Simulation summary

Formula	Space group	Theory	ΔE(VB1–VB2) [eV]
CuGa5Se8	P-42m	r2SCAN	0.00
PbCs₂BrCl₃	#107	r²SCAN+rVV10	1.35
NaMgF3	Cmcm	r2SCAN	0.00
Ga₂MgBr₂Cl₆	#147	r²SCAN+rVV10	0.10
Rb2GeW3O12	C2	r2SCAN	0.05
Cu₂Ba₃K₂Sb₂S₁₀	#12	r²SCAN+rVV10	0.14
SrZnBr4	I41/a	r²SCAN+rVV10	0.00
lithium barium phosphate (LiBaPO₄)	#159	r2SCAN	0.00
tetragonal YOF	P4/nmm	r2SCAN	0.32
MoW₃Se₄S₄	#187	r²SCAN+rVV10	0.06
SrAl2H8	C2/m	r2SCAN	0.36
Cs2CuScCl6	Fm-3m	r²SCAN+rVV10	0.00
Cs2CaMgSb2	P-4m2	r²SCAN+rVV10	0.00
ordered NaBr₀.₂₅Cl₀.₇₅	#221	r2SCAN	0.00
ZnMgRbCl₅	#15	r²SCAN+rVV10	0.00
Bi2ScInO6	R3	r2SCAN	0.02